At the r2SCAN+rVV10 level, Na$_2$PdSe$_2$ [No. 36] shows a cell volume of 440.6 Å³ and a number of formula units Z of 4.

At the PBE level, CeNi$_4$Sn [No. 65] shows a cell volume of 188.3 Å³ and a number of formula units Z of 2.

At the LDA level, SnPb$_3$SSe$_3$ [No. 160] shows a cell volume (hexagonal axes) of 625.4 Å³ and a number of atoms in the cell of 24.

According to PET-MAD-S 1.6 (machine-learned potential), Be$_2$Hg$_2$Se$_3$Te [No. 160] has a cell volume (hexagonal axes, 24 atoms) of 584.4 Å³.